DFT results

We ran r2SCAN+rVV10 on amorphous Sn65Ge28In7 oxide (remark: a learned potential made the glass) and found that its density is 6.023 g/cm3, its Young's modulus is 106.919 GPa, its ⟨CN_cation⟩ is 5.483, its average bond length d_avg is 2.014 Å and its formation energy is -1.713 eV per atom.
When BaGeO5Sn (C2/c) is calculated with DFT (r2SCAN), the density is 5.88 g/cm3 and the cohesion energy is 5.17 eV per atom.
When TlAgO2 (R-3m) is calculated with r2SCAN+rVV10, the density is 8.91 g/cm3, the signed distance to the hull of all other phases (positive above) is 4 meV/atom, the cohesion energy is 3.39 eV per atom and the electronic density of states at the Fermi level N(E_F) is 0.13 per eV per atom.
We ran DFT (r2SCAN) on Hf4Ga2N (P4/mmm) and found that its density is 12.00 g/cm3, its signed distance to the hull of all other phases (positive above) is 201 meV/atom, its cohesion energy is 5.91 eV per atom and its electronic density of states at the Fermi level N(E_F) is 0.51 per eV per atom.